r²SCAN gives PdIr3Ca2As4 [P-4m2] a n(Ir 5d) per atom summed over filled states of 8.0, a barycentre of the filled part of the Ir 5d band referenced to the Fermi energy of -3.17 eV, a n(Pd 4d) per atom summed over filled states of 9.2, a barycentre of the filled part of the Pd 4d band referenced to the Fermi energy of -3.60 eV, a n(As 4s) per atom summed over filled states of 1.6 and a barycentre of the filled part of the As 4s band referenced to the Fermi energy of -12.21 eV.
r²SCAN predicts that InIr2Sc3 [P4/mmm] has a n(In 5p) per atom summed over filled states of 2.5 and a barycentre of the filled part of the In 5p band referenced to the Fermi energy of -2.58 eV.
r2SCAN+rVV10 gives C2H7GdO8S [P-1] a n(Gd 5d) per atom summed over filled states of 1.1, a centre of gravity of the occupied Gd 5d states with respect to the top of the valence band of -3.78 eV, a n(Gd 4f) per atom summed over filled states of 7.0, a centre of gravity of the occupied Gd 4f states with respect to the top of the valence band of -2.31 eV, a n(H 1s) per atom summed over filled states of 0.5 and a centre of gravity of the occupied H 1s states with respect to the top of the valence band of -5.12 eV.
r²SCAN predicts that cotunnite-type ThS2 has a n(Th 6d) per atom summed over filled states of 2.2, a n(Th 5f) per atom summed over filled states of 0.6, a centre of gravity of the occupied Th 5f states with respect to the top of the valence band of -1.94 eV, a n(S 3p) per atom summed over filled states of 4.5 and a centre of gravity of the occupied S 3p states with respect to the top of the valence band of -2.42 eV.